At the r²SCAN level, the 121Sb Mössbauer spectrum of Ca2Rh4Sn3Sb [P-4m2] shows an isomer shift against InSb (Sb) of 1.67 mm/s, a quadrupole coupling (Sb) of 5.80 mm/s, a field gradient Vzz (Sb) of -13.2 ×10²¹ V/m² and a field gradient's asymmetry (Sb) of 0.00.

At the phonons alone in r2SCAN, at 300 K level, Ni$_{7}$B$_{3}$ [P6$_{3}$mc] shows a mean free path of electrons at 300 K in r2SCAN of 4.7 nm.

At the r²SCAN level, Gd2Ru2Ir3B4 [Fmmm] shows a nearest neighbours (Ir–B) of 2.12 Å, a nearest neighbours (Ru–B) of 2.21 Å and a nearest neighbours (Gd–Ir) of 3.06 Å.

At the r²SCAN level, ScHf$_{3}$N$_{2}$ [P$\bar{3}$m1] shows a density of 10.79 g/cm³, an energy above competing phases of 100 meV/atom, a cohesive energy of 6.79 eV/atom and a states at Fermi level of 0.79 per eV per atom.